First-principles data

| Formula | Space group | Case | Method | Remark | Result |
|---|---|---|---|---|---|
| AgCd$_2$AlS$_4$ | I$\bar{4}$2m | S-site vacancy | DD-RSH-CAM | - | transition level above valence band (+2/0) 1.66 eV; transition level below conduction band (+2/0) 1.47 eV; transition level above valence band (0/-1) 3.10 eV; transition level below conduction band (0/-1) 0.03 eV |
| melt-quenched amorphous La$_{40}$O$_{60}$ (at.%) | - | K at an interstitial site, average over sites | HSE06 | this method failed its lab check; a learned potential made the glass; the carrier often lies away from the defect | transition level above valence band (+1/0) 4.05 eV; transition level below conduction band (+1/0) 0.70 eV |